The point defect Sb_In (site 1 of 2) in In3Te4 (space group No. 166) (on 1 of 12 sublattice sites) was studied in HSE06 (remark: doubtful: it includes the strain energy of another functional's geometry), where its substitution energy equals 0.87 eV.
Within GGA-PBEsol, the point defect Sn_Al in NbCo3Ni3Al (space group No. 38) (on 1 of 4 sublattice sites) is found to have a substitution energy of 1.03 eV.